First-principles data

* tetragonal Be1 Ge1 Te4 Tl2 (I-42m): r²SCAN shifted to the HSE06 gap with spin–orbit coupling refractive index at 589 nm (across c) 3.61, refractive index at 589 nm (along c) 4.44
* C14H18O4 (P21): r²SCAN+rVV10 shifted to the HSE06 gap refractive index at 589 nm (along b) 1.65, refractive index at 589 nm (at 46° from c) 1.66, refractive index at 589 nm (at 35° from a) 1.77